First-principles data

formula & space group & case & method & remark & highest Γ-point phonon frequency [1/cm] & experiment \\
\hline
trigonal InGa2AsSb2 & P3m1, No. 156 & - & MACE-MPA-0 (machine-learned potential) & without LO-TO splitting & 208 & - \\
CsYTe3O8 & R-3 & - & DFT (r2SCAN) & has imaginary modes; without LO-TO splitting & 834 & - \\
wurtzite BeO & P63mc & - & PET-OMat, harmonic, on a structure that the potential relaxed and DFT didn't & without LO-TO splitting & 849 & highest zone-centre phonon = 1097 cm⁻¹ (bromellite, Raman) \\
CsTlO2 & R-3m & -1.5% biaxial strain in the (0001) plane & r2SCAN+D3(BJ)-ATM & without LO-TO splitting & 428 & - \\
Sc2S & P4/nmm & - & DFT (r2SCAN) & without LO-TO splitting & 348 & - \\
tetragonal RbNaLi2Te2 & P4mm, No. 99 & - & DFT (PBEsol) & without LO-TO splitting & 349 & - \\
ScCuGa2 & R-3m & - & DFT (PBEsol) & without LO-TO splitting & 245 & - \\
chalcopyrite ZnSnP2 & I-42d, No. 122 & - & DFT (PBEsol) & without LO-TO splitting & 350 & - \\
hexagonal Be2Hf & P6/mmm, No. 191 & +1.5% strain applied along the [11-20] axis & PET-MAD-S 1.6 (machine-learned potential) & without LO-TO splitting & 586 & - \\
cubic Zn3CdS4 & P-43m, No. 215 & - & r2SCAN+D3(BJ)-ATM & without LO-TO splitting & 328 & - \\
rhombohedral BeZn3S3Se & R3m, No. 160 & - & DFT (r2SCAN) & without LO-TO splitting & 482 & - \\
tetragonal Mn3Ta2O8 & I4_1/a, No. 88 & - & r2SCAN+U & without LO-TO splitting & 875 & - \\